Formula; Space group; System; Method; Result
CaIrGe2; Immm; -; r2SCAN; "reflectance (450 nm) 38 %; reflectance (550 nm) 44 %; reflectance (633 nm) 49 %; reflectance (650 nm) 50 %"
CsK2PuO5; Immm; -; r2SCAN+U; "field gradient Vzz (Cs) 16.9 ×10²¹ V/m²; field gradient's asymmetry (Cs) 0.46; quadrupole coupling size (Cs) 1.40 MHz; highest NQR line (Cs) 0.294 MHz; field gradient Vzz (K) -2.04 ×10²¹ V/m²; field gradient's asymmetry (K) 0.50"
La6Ir2TeSe3; C2/m; -; r2SCAN+rVV10; "reflectance (450 nm) 36 %; reflectance (550 nm) 29 %; reflectance (633 nm) 23 %; reflectance (650 nm) 22 %"
BaMgTe2; R3m; -; r2SCAN; "lowest optical phonon at the zone centre (negative if imaginary) 71.53 cm⁻¹; mean electronic relative permittivity 6.619; long-wavelength refractive index (mean over directions) 2.573; birefringence (extraordinary less ordinary index) 0.152"
MnCr2Se3S; Cm; -; r2SCAN; bulk modulus 64 GPa
BaSr4MoN4; P4/nbm; -; r2SCAN; theoretical band gap 0.00 eV
TiPdAg2; P4mm; -; r2SCAN; resistivity times mean free path along worst axis 16.6 ×10⁻¹⁶ Ω m²
MgHf2O5; Cmcm; at T = 600 K; r2SCAN; "median free path (heat carriers) 42 nm; median speed (heat carriers) 2.9 km/s; median lifetime (heat carriers) 12 ps"